With PBEsol+DMFT at 600 K, paramagnetic, we obtain for Bi3FeO7 in P21 a highest DMFT-calculated instantaneous local moment along the quantization axis of 4.69 Bohr magnetons, a maximum persistent local moment μ_loc (one Cartesian component, paramagnetic DMFT) of 4.65 Bohr magnetons and a paramagnetic bandgap Eg calculated with DMFT of 1.0 eV.